compound & space group & theory & formation energy [eV/atom] \\
\hline
ThUGa$_{6}$ & Fm$\bar{3}$m & GGA-PBE & -0.35 \\